DFT results

According to r2SCAN meta-GGA, Sr2AgAl3 in Cm has a shear modulus of 26.6 GPa, a Young's modulus of 66.9 GPa, a Poisson ratio of 0.26, a density of 3.99 g/cm³, a hydrostatic bulk modulus of 45.1 GPa and a universal anisotropy index of 0.62. According to r2SCAN meta-GGA, a random mixed crystal of CoRhMnSn in Fm-3m has a mean nearest neighbour distances (Co–Mn) of 2.62 Å, a mean nearest neighbour distances (Co–Sn) of 2.63 Å, a mean nearest neighbour distances (Rh–Mn) of 2.68 Å and a mean nearest neighbour distances (Rh–Sn) of 2.67 Å. At the r2SCAN meta-GGA level, Na3LiP2O7 in C2221 shows an elastic constant (C44) of 18.4 GPa, an elastic constant (C55) of 40.1 GPa and an elastic constant (C66) of 22.6 GPa. According to r²SCAN+rVV10, UOBr2 in Cm has a field gradient Vzz (O) of -2.68 ×10²¹ V/m², a field gradient's asymmetry (O) of 0.23, a quadrupole coupling size (O) of 1.66 MHz and a highest NQR line (O) of 0.492 MHz. According to r²SCAN+rVV10, Ba2CeZnS5 in Cmc21 has a computed band gap of 0.95 eV. At the PBEsol+SOC level, Rh3Zn2Bi in P-3m1 shows a density of states within about 0.2 eV of the Fermi level of 0.515 states/eV per atom. According to DFT (PBEsol), Tl2SCl4Br2 in I4/mmm has a volume of 26.0 Å³ per atom. According to r2SCAN meta-GGA, Mg4PdIn3 in P4/mmm has an absorption of a small sphere in water (400 to 700 nm) of 9.2 μm²/μm³ and an absorption of a small sphere in water (700 to 1350 nm) of 1.6 μm²/μm³. At the r²SCAN shifted to the HSE06 gap level, La2BiH2I in P-3m1 shows a computed onset above band gap of 0.04 eV, an onset of direct absorption at 10 per μm of 1.91 eV, a direct absorption at 589 nm of 21 per μm and an efficiency of an ideal solar cell 0.5 μm thick by direct absorption of 28.9 %. According to r2SCAN meta-GGA, GdYO3 in Pnma has an electrons per atom (filled shells, O 2p) of 4.9 and a band centre from the valence band top (filled shells, O 2p) of -1.35 eV. At the r2SCAN meta-GGA level, the (010) surface of InGa3N2Sb2 in Cm (slab thickness = 9.5 Å) shows a surface electron affinity of 4.17 eV. According to r2SCAN meta-GGA, the (01-11) surface of Mg3Nb6O11 in P-3m1 (top layer Mg, then Nb, from the bulk band edges) has a surface ionization energy of 2.39 eV. At the r2SCAN meta-GGA level, Hf2Fe2Al in Cmmm shows a log moment slope with log volume of 1.18. At the r2SCAN meta-GGA level, HfNbCuSi2 in C2/m shows an elastic constant (C11) of 317 GPa, an elastic constant (C12) of 117 GPa, an elastic constant (C13) of 89.0 GPa, an elastic constant (C22) of 297 GPa, an elastic constant (C23) of 134 GPa and an elastic constant (C33) of 328 GPa. According to r2SCAN meta-GGA, ScZrRuAg in P4mm has a states at the Fermi level per eV per atom of its element (Sc 3d) of 0.75, a states at the Fermi level per eV per atom of its element (Zr 4d) of 1.26, a states at the Fermi level per eV per atom of its element (Ru 4d) of 0.52 and a states at the Fermi level per eV per atom of its element (Ag 4d) of 0.093. According to r²SCAN+U, Mg2NiO4 in Imma (300 K) has a lattice thermal conductivity of 31 W/(m K), an isotopically pure lattice thermal conductivity of 32 W/(m K), a lattice thermal conductivity in 100 nm grains of 16 W/(m K), a lattice thermal diffusivity of 11 mm²/s, an isochoric heat capacity of 2.90 MJ/(m³ K) and a heat capacity weighted anharmonic linewidth percent of frequency of 0.66. At the MS-B86bl level, TaV2C in Cmcm (remark: doubtful: it includes the strain energy of another functional's geometry) shows an energy of formation of -0.40 eV per atom. At the r²SCAN with HSE06 band edges level, a substitutional Sn impurity at the Ga site (Sn_{Ga}) in BaGa4O7 in Pmn21 (4b position, fractional coordinates 0.12, 0.68, 0.5) shows a unpaired electrons (charge +1) of 0.00, a unpaired electrons (charge 0) of 1 and a unpaired electrons (charge -1) of 0.00. According to r²SCAN+U, Fe6O7F5 in Pm has a mean Bader basin volume (Fe) of 7.6 Å³, a mean Bader basin volume (O) of 12.9 Å³ and a mean Bader basin volume (F) of 12.1 Å³. At the HSE06+BSE level, ferroelectric orthorhombic zirconium dioxide (under +3.6% shear between [001] and [010]) shows a refractive index at 589 nm with excitons of 2.347. In the lab, unstrained ZrO2 (cubic, Fm-3m) shows a refractive index of 2.16 (single crystal, at 589 nm, synthetic cubic zirconia gem). At the r2SCAN meta-GGA level, the (101) surface of ZnTiN2 in I-42d (ending in half a plane of N over Zn) shows an outer atoms move out from slab middle (N) of -0.12 Å. According to HSE06 hybrid DFT, a substitutional Fe impurity at the Ga site (Fe_{Ga}) in MAX-phase Ti2GaC (1 of 8 replaced) (remark: doubtful) has a net spin moment of the cell of 1.817 μB. According to r2SCAN meta-GGA, VGeSi in P3212 has a volume of 13.4 Å³ per atom. According to HSE06 hybrid DFT, the (110) surface of Zn4P6ON12 in I-43m (top layer half a plane of P, then 2 N, Zn and P2N3, from the bulk band edges) has a surface ionization energy of 7.84 eV.